Calculated properties

tetragonal PtTiGe in P4/nmm was studied in rMS-RPBEl, where its unit-cell volume equals 110.4 Å³, its number of atoms in the cell equals 6 and its volume per atom equals 18.40 Å³.